Task: estimate the DFT-r2SCAN result for ZnGaAlSe4 in I-4 (at 300 K).
Answer: median mean free path Λ of thermal energy carriers 110 nm, κ-weighted median phonon speed 2.2 km/s and median heat-carrier lifetime 47 ps

Task: estimate the DFT-PBEsol result for rhombohedral In$_4$SbAs$_3$Sn$_4$S$_4$ in R3m, no. 160.
Answer: V/N 27.1 A^3/atom

Q: What does r²SCAN+rVV10 give for K2AuInCl6 in P1?
A: The ΔE$_{hull}$ is 60 meV/atom, the E$_{coh}$ per atom is 3.17 eV atom⁻¹, the crystal density is 3.62 g/cm³ and the ΔH$_f$ (incl. SOC) is -1.546 eV atom⁻¹.

Q: What does DFT-r2SCAN give for the Ge 3d core level of Heusler Co2FeGe in Fm-3m (reference: germanium, in space group 227)?
A: The Fermi-referenced E$_B$ is 29.22 eV, the core-electron binding energy shift (ΔCEBE) is -0.14 eV, the initial-state component of the XPS chemical shift is 0.22 eV and the final-state screening contribution to the chemical shift is -0.36 eV.

Q: What does PBEsol+DMFT give for AlB2-type CrB2 in P6/mmm (+2.25% biaxial strain in the (11-20) plane)?
A: The largest long-lived d-shell local moment in the paramagnetic state is 1.174 Bohr magnetons, the largest unscreened (instantaneous) d-shell local moment is 2.217 Bohr magnetons and the quasiparticle mass enhancement factor m*/m$_b$ is 2.887.

Task: estimate the BEEF-vdW against the same mixture relaxed again result for FeAl2O4 in Fd-3m (compare: mixture).
Answer: BEEF-vdW energy relative to the mixture of competing phases 51 meV/atom

Task: estimate the DFT-HSE06 result for MnAsO4 in Pnma.
Answer: calculated electronic band gap 2.93 eV

Q: What does r²SCAN+rVV10 give for rhombohedral Na$_8$OBr$_3$Cl$_3$ in R$\bar{3}$m, no. 166?
A: The n-type DOS effective mass is 0.47 mₑ, the effective DOS N$_c$ (T = 300 K) is 8.1e+18 per cm³, the ΔE to next CB is 1.56 eV, the effective mass of a hole (m*$_h$) is 8.5 mₑ, the valence band DOS mass is 8.2 mₑ and the 300 K effective density of valence-band states N$_V$ is 5.9e+20 per cm³.

Task: estimate the DFT-HSE06 result for the vacancy-hydrogen pair ($\mathrm{v_{Se}}$–$\mathrm{H_{i}}$) in 2H-tungsten diselenide (remark: another spin is within 0.1 eV).
Answer: total magnetization for charge state q = -1 2 Bohr magnetons

Q: What does DFT-r2SCAN give for hexagonal YTa$_7$O$_{19}$ (yttrium heptatantalate) in P$\bar{6}$c2, no. 188?
A: The root-mean-square displacement of Y along one axis at 0 K is 0.040 angstrom, the root-mean-square displacement of Ta along one axis at 0 K is 0.028 angstrom and the root-mean-square displacement of O along one axis at 0 K is 0.056 angstrom.

Task: estimate the r²SCAN+rVV10 result for recoil-free γ-ray resonance absorption by iridium-193 in trigonal Pt$_2$IrTe$_6$ in P$\bar{3}$1m, no. 162.
Answer: iridium isomer shift referenced to metallic iridium -0.57 mm/s

Q: What does PET-MAD-S 1.6+D3(BJ) (machine-learned potential) give for rhombohedral Ga$_7$P$_3$AsSb$_3$ in R3m, no. 160?
A: The enthalpy of formation is -0.31 eV atom⁻¹.

Q: What does DFT-r2SCAN give for tetragonal La$_2$Ag$_2$O$_2$SeS in P4mm, no. 99?
A: The position of the strongest Raman peak is 88 1/cm, the percent area of the most intense Raman band is 21, the Raman efficiency (strongest line) is 430 ×10⁻⁹ per cm per sr, the Raman scattering efficiency integrated over the whole spectrum is 2100 ×10⁻⁹ per cm per sr and the isotropic average of the electronic dielectric tensor is 6.48.

Task: estimate the DFT-r2SCAN result for Sc6Cu5Si in Cmmm.
Answer: mean atoms-in-molecules (AIM) charge on Sc 1.49 e, mean atoms-in-molecules (AIM) charge on Cu -1.42 e and mean atoms-in-molecules (AIM) charge on Si -1.86 e

Task: estimate the r²SCAN with HSE06 band edges result for O vacancy in Sr3WO6 in P21/c (site 4e at 0.39 0.05 0.28) (remark: further charges may be stable; From another starting structure this defect rearranged the whole cell, so a lower form exists, its energies are upper limits, and its levels may be wrong).
Answer: unpaired electron count at charge +2 0.00 and unpaired electron count at charge +1 1

Task: estimate the DFT-r2SCAN result for a neutral missing molybdenum atom (VMo) (site 1 of 3) in monoclinic Mo$_2$N$_3$ in Cm, no. 8 (30-atom cell).
Answer: average nearest-neighbor outward relaxation at the defect site 0.051 angstrom and largest displacement of a host atom 0.533 angstrom

Task: estimate the DFT-r2SCAN result for V2RhGe in P21/m.
Answer: number of 4p electrons per germanium atom in filled states 3.1 and DOS-weighted average of E − E$_F$ over occupied Ge 4p states -4.15 eV

Q: What does DFT-r2SCAN give for rhombohedral Ca$_3$HgO$_4$ in R$\bar{3}$, no. 148?
A: The shear modulus is 37 GPa and the Young's modulus of elasticity is 102 GPa.

Q: What does DFT-r2SCAN give for tetragonal Gd$_2$MoO$_6$ in I4$_1$/acd, no. 142 (at 600 K)?
A: The cubic anharmonic force as a percentage of the harmonic force at classical thermal displacements is 20, the percentage contribution of four-phonon processes to the scattering of heat-carrying phonons is 15 and the percentage contribution of tunneling to thermal conductivity is 38.

Q: What does DFT-PBEsol give for zircon-type ytterbium arsenate (remark: 4f levels left out)?
A: The hole effective mass (harmonic mean over directions) is 2.686 mₑ.

Task: estimate the DFT-r2SCAN result for cubic HfZrIrPd in F$\bar{4}$3m, no. 216.
Answer: partial DOS of Hf 5d states at E$_F$ per eV and Hf atom 0.77, partial DOS of Zr 4d states at E$_F$ per eV and Zr atom 0.96, partial DOS of Ir 5d states at E$_F$ per eV and Ir atom 0.54 and partial DOS of Pd 4d states at E$_F$ per eV and Pd atom 0.30

Task: estimate the DFT-r2SCAN result for trigonal Pt$_2$TeO$_6$ in P31m, no. 157.
Answer: incompressibility 68 GPa

Q: What does M11-L give for monoclinic Ca$_2$PdRh$_3$Ge$_2$P$_2$ in C2, no. 5?
A: The electronic density of states near the Fermi level (within about 0.2 eV) is 0.532 states/eV per atom.

Q: What does DFT-r2SCAN give for orthorhombic Cs$_2$SbF$_5$ in Cmcm, no. 63?
A: The V/N is 21.3 A^3/atom.

Q: What does DFT-r2SCAN give for orthorhombic Hf$_3$Zr$_6$O in Cmc2$_1$, no. 36?
A: The free-carrier plasma frequency is 2.69 eV, the root-mean-square Fermi velocity is 3.34 ×10⁵ m/s, the resistivity–mean free path product (ρλ) is 23.7 ×10⁻¹⁶ Ω m², the lowest Drude plasma frequency is 1.96 eV, the largest principal plasma frequency is 3.69 eV and the resistivity–mean free path product along the best axis is 12.5 ×10⁻¹⁶ Ω m².

Q: What does DFT-r2SCAN give for rhombohedral AgMg$_2$PuO$_6$ in R3, no. 146?
A: The abs(m$_{spin}$) on Pu (SOC) is 1.14 Bohr magnetons.

Q: What does HISS+SOC give for tetragonal Ta$_2$Ti$_2$GeSi in P4mm, no. 99 (+0.75% shear strain between [110] and [001])?
A: The electronic density of states near the Fermi level (within about 0.2 eV) is 0.362 states/eV per atom, the elastic strain energy is 0.225 meV/atom and the shear component of the stress tensor is 0.623 GPa.

Task: estimate the DFT-r2SCAN result for orthorhombic CuSi$_3$P$_4$ in Fmm2, no. 42.
Answer: number of 3d electrons per copper atom in filled states 9.7, DOS-weighted average of E − E$_F$ over occupied Cu 3d states -3.98 eV, number of 3p electrons per silicon atom in filled states 2.5, number of 3p electrons per phosphorus atom in filled states 3.8 and DOS-weighted average of E − E$_F$ over occupied P 3p states -5.36 eV

Task: estimate the r²SCAN+rVV10 result for HfS2 on InSe.
Answer: E$_{bind}$ 12.8 meV/Å^2, interlayer distance d 3.37 angstrom and interface dipole potential step 0.0494 eV

Q: What does r²SCAN+rVV10 give for monoclinic InSbSe$_4$ in P2/m, no. 10 (at 300 K)?
A: The cubic anharmonic force as a percentage of the harmonic force at classical thermal displacements is 18, the percentage contribution of four-phonon processes to the scattering of heat-carrying phonons is 6 and the percentage contribution of tunneling to thermal conductivity is 2.

Task: estimate the r²SCAN+rVV10 result for monoclinic Rb$_2$KInCl$_6$ in P2$_1$/c, no. 14.
Answer: K NQCC (absolute value) 0.581 MHz, maximum potassium nuclear quadrupole resonance (NQR) frequency 0.303 MHz, V$_{zz}$(In) 1.01 ×10²¹ V/m², EFG asymmetry parameter η at the In site 0.54, In NQCC (absolute value) 18.9 MHz and maximum indium nuclear quadrupole resonance (NQR) frequency 3.07 MHz

Task: estimate the r²SCAN shifted to the HSE06 gap result for monoclinic HfAs$_2$O$_7$ (hafnium pyroarsenate) in P2$_1$/c, no. 14.
Answer: zero-frequency electronic refractive index 1.69, electronic dielectric constant 2.86, refractive index at 589 nm 1.71, optical birefringence (λ → ∞) 0.019, optical anisotropy Δn (589 nm) 0.020 and Abbe number 50